DFT results

[r2SCAN] marcasite-type osmium diantimonide: one-dimensional rms displacement of Os atoms at 0 K = 0.026 Å, one-dimensional rms displacement of Sb atoms at 0 K = 0.031 Å
[r2SCAN] Y-Ru-Zn compound Y4Ru3Zn (space group P4/mmm, No. 123) (remark: metallic, and in good metals electrons carry most of the heat): electronic thermal conductivity from the Wiedemann–Franz law at room temperature = 57 W/(m·K), K/G = 2.18, longitudinal wave velocity = 4.75 km s⁻¹, transverse wave speed cT = 2.54 km s⁻¹, vm = 2.83 km s⁻¹, θ_Debye = 310 K, κL,min = 0.74 W/(m·K)
[r2SCAN with HSE06 band edges] sillimanite (Al2SiO5) (space group Pnma), B on Si's site, in the growth that favours it most (remark: further charges may be stable): formation energy for EF in the middle of the band gap = 0.72 eV
[r2SCAN+rVV10 shifted to the HSE06 gap] PtGeS4 (space group P2/m, No. 10): zero-frequency electronic refractive index = 3.14, electronic contribution to the dielectric constant = 9.87, index of refraction n for 589 nm light = 3.75, birefringence in the long-wavelength limit = 0.355, double refraction for 589 nm light = 0.386, direct-transition absorption onset at α = 1 × 10⁴ cm⁻¹ = 2.17 eV
[r2SCAN] Nb4CrN5 (space group I4/m): average DOS within approximately ±0.2 eV of the Fermi level = 0.369 states/eV per atom, spin polarization around the Fermi energy = 20.85 %, isotropic shear modulus μ (Hill approximation) = 129.4 GPa, Hill Young's modulus EH = 340.2 GPa, stiffness matrix element C11 = 481.2 GPa, stiffness matrix element C12 = 236.3 GPa
[r2SCAN] Sc-Mg-Pt compound ScMgPt6 (space group P4/mmm, No. 123): DOS(EF) (with SOC) = 0.77 per eV per atom, cohesive energy per atom with spin-orbit coupling (SOC) = 5.42 eV/atom
[r2SCAN] Ni8Si2Sb (space group C2/m, No. 12): formation energy = -0.29 eV/atom
[r2SCAN shifted to the HSE06 gap] sodium palladium fluoride Na6PdF8 (space group Fm-3m, No. 225): direct-transition absorption onset at α = 10 × 10⁴ cm⁻¹ = 6.79 eV, direct absorption coefficient at 589 nm = 0.00 per μm, ideal solar cell efficiency for a 0.5 μm thick absorber with direct absorption only = 0.0 %
[r2SCAN] cobalt tin germanide Co3Sn2Ge2 (space group Immm, No. 71): magnetic moment = 0.24 Bohr magnetons per atom
[r2SCAN] MgAlON (space group Pca21): Kurtz–Perry effective second-harmonic generation coefficient dKP = 1.20 pm/V, maximum SHG coefficient d for parallel pump and harmonic polarizations = 2.94 pm/V, Miller's ratio = 0.078 pm/V
[r2SCAN+U] Sr2La2CuMnO8 (space group C2/m): magnetic moment = 0.00 Bohr magnetons per atom
[PBEsol] Hg2MgTe3 (space group I4/mmm): average DOS within approximately ±0.2 eV of the Fermi level = 0.378 states/eV per atom, isotropic shear modulus μ (Hill approximation) = 22.45 GPa, Hill Young's modulus EH = 59.15 GPa, stiffness matrix element C11 = 91.59 GPa, stiffness matrix element C12 = 53.88 GPa, stiffness matrix element C13 = 31.02 GPa